PBEsol+DMFT run on Fe6Si3N2 [#166], 6 GPa finished: electronic specific heat coefficient = 91.53 mJ/(mol K²)
DFT-r2SCAN run on TiAl2Ge [#139] finished: formation energy relative to the convex hull = 25 meV/atom, cohesive energy (E_coh) = 4.32 eV per atom, density of states at the Fermi level = 0.44 per eV per atom, bare Sommerfeld coefficient = 4.20 mJ/(mol K²), density = 4.67 g/cm^3